Formula; Space group; Theory; Remark; Result
MoTa3Si2; No. 42; r2SCAN meta-GGA; -; unit cell volume (24 atoms) 375.2 Å³
WSeS; No. 187; rev-vdW-DF2; -; unit-cell volume (12 atoms) 234.1 Å³
RuW4V5; No. 123; SevenNet-0 (machine-learned potential); -; cell volume (Z = 1) 143.8 Å³
MgCu5O8; No. 14; r2SCAN meta-GGA; -; "unit-cell volume (Z = 2) 283.9 Å³; volume per atom 10.14 Å³"
AlW2Si; No. 99; r2SCAN meta-GGA; -; volume of the conventional unit cell (4 atoms) 58.20 Å³
PdRhTa2; No. 123; HSE06 hybrid DFT; -; conventional cell volume (Z = 1) 63.03 Å³
SiGeO4; P-4m2; rev-vdW-DF2; -; unit cell volume (6 atoms) 67.35 Å³
ZrTi2N3; P4/nmm; PET-OMat-S (machine-learned potential); -; conventional cell volume (Z = 2) 127.0 Å³
Mo2VO6; No. 136; r2SCAN+U+rVV10; -; "volume of the unit cell 196.2 Å³; number of atoms in the cell 18"
A15 Fe; No. 223; SevenNet-l3i5 (machine-learned potential); -; "unit cell volume 91.94 Å³; number of atoms in the cell 8"
MoAg2O4; No. 227; HSE06 hybrid DFT; -; "cell volume 827.7 Å³; number of atoms in the cell 56"
Ba2ZrTiO6; Fm-3m; rigid-ion Morse (force field); -; "unit cell volume (40 atoms) 548.4 Å³; volume per atom 13.71 Å³"
BaMn3FeF11; R3; r2SCAN meta-GGA; -; "volume of the conventional unit cell (hexagonal axes) 677.3 Å³; number of atoms in the cell 48"
Ag6SiSb; No. 25; GGA-PBE; -; unit cell volume (Z = 1) 149.8 Å³
PbCdSe2; P63mc; PET-OMAD-S (machine-learned potential); -; "conventional cell volume 236.2 Å³; number of atoms in the cell 8; volume per atom 29.52 Å³"
Hf4C3As; P63/mmc; r2SCAN meta-GGA; -; "cell volume V 225.8 Å³; number of atoms in the cell 16"
Cd6Se5Te; Cm; PET-MAD-S 1.6 (machine-learned potential); -; "volume of the unit cell (Z = 2) 717.0 Å³; volume per atom 29.87 Å³"
Tc2Y2O7; No. 227; HSE06 hybrid DFT; -; "conventional cell volume 1058 Å³; number of atoms in the cell 88; volume per atom 12.02 Å³"
Li5IO6; C2/m; GGA-PBE; -; "cell volume V 223.7 Å³; number of atoms in the cell 24"
Rb3RhCl6; P-3m1; SevenNet-0 (machine-learned potential); -; "conventional cell volume 367.1 Å³; number of formula units Z 1"
TaLu2N3I2; No. 160; r2SCAN+rVV10; -; "unit cell volume (hexagonal axes, Z = 3) 469.7 Å³; volume per atom 19.57 Å³"
Ni4Y2Sr2O11; No. 65; PBE+U; -; unit cell volume (Z = 2) 443.5 Å³
Sn2CuZr; No. 129; r2SCAN meta-GGA; -; "cell volume 160.6 Å³; number of formula units Z 2"
Ti2ZrBa3O9; No. 123; GGA-PBEsol; -; conventional cell volume (15 atoms) 199.8 Å³
AlW2; No. 140; HSE06 hybrid DFT; -; "unit cell volume (Z = 4) 181.8 Å³; volume per atom 15.15 Å³"
WZ AlAs; -; GGA-PBE; doubtful; "volume of the conventional unit cell 93.96 Å³; number of atoms in the cell 4"
elpasolite BiNaCs2Br6; -; r2SCAN+rVV10; -; "unit-cell volume 1456 Å³; number of atoms in the cell 40"
α-quartz GeO2; -; GGA-PBEsol; -; "unit cell volume 122.6 Å³; number of atoms in the cell 9"
RhPt2Zn; P4/mmm; GGA-PBEsol; -; "cell volume 56.72 Å³; number of atoms in the cell 4; volume per atom 14.18 Å³"
rock-salt PbTe; -; GGA-PBE; -; "cell volume 286.8 Å³; number of atoms in the cell 8"
ZrP; No. 225; DFT-LDA; -; "cell volume V 141.4 Å³; number of atoms in the cell 8"
Pb4MgSe5; No. 12; HSE06 hybrid DFT; -; conventional cell volume (Z = 2) 552.5 Å³